{"formula": "3C-SiC", "case": "uniaxial strain ε = +4.5% along [111]", "xc": "PBEsol on HSE06 bands with spin–orbit coupling", "direction-averaged μe at room temperature [cm²/Vs]": 1499, "electron mobility μe in the loading direction at room temperature [cm²/Vs]": 1550, "mean transverse electron mobility (⊥ to the loading axis, 300 K) [cm²/Vs]": 1473, "μp at room temperature (isotropic average) [cm²/Vs]": 235.5, "longitudinal hole mobility μh (along the stress, T = 300 K) [cm²/Vs]": 72.82, "mean hole mobility transverse to the applied stress at room temperature [cm²/Vs]": 316.8, "experiment": "unstrained SiC (3C, F-43m): electron mobility 1000 cm²/(V s) (low field); unstrained SiC (β (cubic), F-43m): hole mobility 50 cm²/(V s)"}